DFT results

vdW-DF3-opt2 gives AuSr$_{2}$Sb (Amm2) a unit-cell volume of 250.1 Å³ and a number of atoms in the cell of 8.

HSE06 predicts that LiYMo2O8 (I-4) has a unit-cell volume of 293.0 Å³ and a number of formula units Z of 2.

PET-OMAD-S (machine-learned potential) gives Ge5C (P3m1) a unit-cell volume of 113.6 Å³, a number of formula units Z of 1 and a volume per atom of 18.94 Å³.

r²SCAN gives AlZn$_{2}$MgCa (I$\bar{4}$m2) a unit-cell volume of 205.9 Å³ and a number of atoms in the cell of 10.

SevenNet-0 (machine-learned potential) predicts that C14 Os$_{2}$Zr has a unit-cell volume of 204.9 Å³, a number of atoms in the cell of 12 and a volume per atom of 17.08 Å³.

r²SCAN+D3(BJ) gives Pt$_{2}$SnS$_{2}$Se$_{4}$ (C2) a unit-cell volume of 412.7 Å³, a number of formula units Z of 2 and a volume per atom of 22.93 Å³.

SevenNet-0 (machine-learned potential) predicts that In3NAsSb (P3m1) has a unit-cell volume of 158.1 Å³, a number of formula units Z of 1 and a volume per atom of 26.35 Å³.

BEEF-vdW predicts that Bi$_{3}$AsS$_{2}$Se$_{4}$ (Cm) has a unit-cell volume of 596.8 Å³, a number of atoms in the cell of 20 and a volume per atom of 29.84 Å³.

r²SCAN+rVV10 predicts that TlFe$_{6}$Ge (P4/mmm) has a unit-cell volume (8 atoms) of 104.8 Å³.

r²SCANh gives Ti$_{2}$Ba$_{3}$Li$_{4}$N$_{6}$ (C2/m) a unit-cell volume of 442.5 Å³ and a number of formula units Z of 2.

TM gives Ga$_{3}$Pd$_{2}$Ca (P6/mmm) a unit-cell volume (Z = 1) of 103.9 Å³.

r²SCAN predicts that MnCaSe$_{2}$ (R$\bar{3}$m) has a unit-cell volume (hexagonal axes) of 276.5 Å³ and a number of formula units Z of 3.